Computed values

formula	symmetry	case	functional	hole deformation potential Ξ<sub>h</sub> [eV]
defect chalcopyrite HgIn<sub>2</sub>Te<sub>4</sub>	-	-	strained cells' levels (r2SCAN, without spin-orbit coupling)	2.6
MgZnO<sub>2</sub>	Pmc2<sub>1</sub>	temperature: 300, bands: hse06, carriers: holes, doping: 19	strained cells' levels (r2SCAN, without spin-orbit coupling)	1.2